## tetragonal CsIr4Si4Y (P4/mmm)
DFT-r2SCAN results
unit-cell volume: 203.9 Å³
number of atoms in the cell: 10

## rhombohedral Br6K2Mo (R-3)
r2SCAN+rVV10 results
volume of the unit cell (hexagonal axes, Z = 3): 815.6 Å³